Simulation summary

We ran r²SCAN on La₃Ag₂N (space group Cmmm, orthorhombic) and found that its field gradient Vzz (Ag) is -13.4 ×10²¹ V/m², its field gradient's asymmetry (Ag) is 0.79, its field gradient Vzz (N) is -1.73 ×10²¹ V/m², its field gradient's asymmetry (N) is 0.27, its quadrupole coupling size (N) is 0.855 MHz and its highest NQR line (N) is 0.699 MHz.